Simulation summary

Q: What does SevenNet-l3i5 (machine-learned potential) give for MnFe2Si (Fm-3m, No. 225)?
A: The formation energy is -0.4 eV per atom.

Q: What does r2SCAN give for ErAgS2 (I41md, No. 109)?
A: The formation energy is -1.6 eV per atom.

Q: What does r2SCAN+rVV10 give for GeBN2Cl (P1, No. 1)?
A: The formation energy is -0.9 eV per atom.

Q: What does r2SCAN+rVV10 give for Cs6YTe4 (P63mc, No. 186)?
A: The formation energy is -1.3 eV per atom.

Q: What does r2SCAN+rVV10 give for a random solid solution of GaTe1−xSex (x = 0.636) (P63/mmc, No. 194)?
A: The formation energy is -0.6 eV per atom.

Q: What does r2SCAN give for Zn3Al2 (Fddd, No. 70)?
A: The formation energy is 0.1 eV per atom.

Task: estimate the MACE-MPA-0 (machine-learned potential) result for Sn3Ge3S2Te4 (Pm, No. 6).
Answer: formation energy -0.2 eV per atom

Q: What does HSE06 give for MnV5B8 (C2, No. 5) (remark: doubtful)?
A: The formation energy is -0.8 eV per atom.

Task: estimate the r2SCAN result for L10 CrPt.
Answer: formation energy -0.5 eV per atom

Task: estimate the PBEsol result for BaPdSi (P213).
Answer: formation energy -0.8 eV per atom

Q: What does r2SCAN+rVV10 give for C2H3Cl3GaN (Pnma, No. 62)?
A: The formation energy is -0.6 eV per atom.

Task: estimate the MACE-MPA-0 (machine-learned potential) result for ZnSiPSb (Cc, No. 9).
Answer: formation energy -0.1 eV per atom

Task: estimate the r2SCAN+rVV10 result for CuTiTeO5 (Pmma, No. 51).
Answer: formation energy -1.8 eV per atom

Q: What does r2SCAN+rVV10 give for Ca3ScTe4 (Cmmm, No. 65)?
A: The formation energy is -1.7 eV per atom.

Task: estimate the r2SCAN result for NiRuRhIr (R3m, No. 160).
Answer: formation energy 0.0 eV per atom

Q: What does r2SCAN+rVV10 give for FrAlCl4 (Pnma)?
A: The formation energy is -2.1 eV per atom.

Task: estimate the rev-vdW-DF2 result for α-WB.
Answer: formation energy -0.4 eV per atom
When it is measured, the formation enthalpy is -66.1 kJ/mol (tetragonal, 298 K).

Task: estimate the r2SCAN result for Cs3KHg2H8 (P-3m1, No. 164).
Answer: formation energy -0.2 eV per atom

Task: estimate the r2SCAN result for NpRuSbH2 (Cmcm, No. 63).
Answer: formation energy -0.5 eV per atom

Q: What does r2SCAN+rVV10 give for K2PdI4 (I4/mmm, No. 139)?
A: The formation energy is -1.0 eV per atom.

Task: estimate the r2SCAN+U result for alpha-PbNi(SeO3)2.
Answer: formation energy -1.2 eV per atom

Task: estimate the LAK result for Cd2Zn2SeTe3 (Pmm2) (remark: doubtful: it includes the strain energy of another functional's geometry).
Answer: formation energy -0.6 eV per atom

Q: What does r2SCAN+rVV10 give for Rb7H5Cl (Cmcm, No. 63)?
A: The formation energy is -0.5 eV per atom.

Task: estimate the r2SCAN result for Hf2CSb (R-3m, No. 166).
Answer: formation energy -0.8 eV per atom

Q: What does r2SCAN give for BaPd4CuSb2 (R-3m, No. 166)?
A: The formation energy is -0.5 eV per atom.

Q: What does r2SCAN+rVV10 give for Be3P2 (R32, No. 155)?
A: The formation energy is -0.2 eV per atom.

Q: What does r2SCAN+rVV10 give for NbCu3Po4 (P-43m, No. 215)?
A: The formation energy is -0.1 eV per atom.

Task: estimate the HSE06 result for Zr2Cu2Ag2InAl (P-4m2, No. 115) (remark: doubtful: it includes the strain energy of another functional's geometry).
Answer: formation energy -0.2 eV per atom

Q: What does r2SCAN give for ScPd5Au2 (Pbam, No. 55)?
A: The formation energy is -0.5 eV per atom.

Q: What does PET-MAD-S 1.6 (machine-learned potential) give for CsAg5Bi2 (P3m1, No. 156)?
A: The formation energy is 0.0 eV per atom.

Task: estimate the r2SCAN result for Sc2S (P4/nmm).
Answer: formation energy -1.4 eV per atom

Task: estimate the B3LYP result for Cs2Hg6S7 (P42nm, No. 102).
Answer: formation energy -0.4 eV per atom